Calculated properties

IrCo$_{5}$ in Cm
functional: vdW-DF-cx
remark: another spin order may be lower
net magnetic moment: 7.66 μB per formula unit

RbY21Ni14Si14Cl14 in P-3
functional: r²SCAN+rVV10
remark: the magnetic order is undecided
total spin moment: 1.84 μB per formula unit

Mg3NiRhO6 in R-3c
functional: PBE+U
remark: another spin order may be lower
net moment per formula unit: 1.00 μB

ZrCoH3 in Cmcm
functional: DFT-PBE
remark: other calculations of this phase find no net moment
magnetic moment: 0.70 μB/formula unit

La3SiN4 in I4/mcm
functional: DFT (r2SCAN)
total magnetic moment: 0.00 μB/formula unit

Mg2AgIn8 in P4/mmm
functional: DFT (r2SCAN)
total magnetic moment: 0.00 μB per formula unit

WVO4 in P2/m
functional: DFT-PBE
magnetic moment: 0.00 μB/formula unit

Ruddlesden-Popper Ca$_{4}$Ti$_{3}$O$_{10}$
functional: r²SCAN+rVV10
magnetic moment: 0.00 μB/formula unit

Li$_{2}$BaBi$_{2}$ in I4/mmm
functional: DFT (r2SCAN)
net magnetic moment: 0.00 μB/formula unit

CrAsO4 in Pnma
functional: r²SCAN+U
remark: the magnetic order is undecided
magnetic moment: 3.0 μB/formula unit

Eu$_{3}$Co$_{4}$Si$_{4}$ in Immm
functional: PBE+U
remark: another spin order may be lower
net magnetic moment: 20.38 μB/formula unit

Sr(OH)F·H$_{2}$O in Pmc2$_{1}$
functional: r²SCAN+rVV10
total magnetic moment: 0.00 μB/formula unit

KMnNpO6 in P312
functional: DFT (r2SCAN)
total spin moment per formula unit: 0.00 μB

TiGe in Cmcm
functional: r²SCAN+rVV10
magnetic moment: 0.00 μB/formula unit

ThNTe$_{2}$ in Cmcm
functional: optB86b-vdW
net moment: 0.00 μB per formula unit

SrFePbBi in I4/mmm
functional: PW91
remark: not the ground state
magnetic moment: 2.50 μB per formula unit